Simulation summary

| formula | symmetry | functional | B_0 [GPa] |
|---|---|---|---|
| La2Cs2SSe3 | No. 156 | DFT-PBEsol | 36 |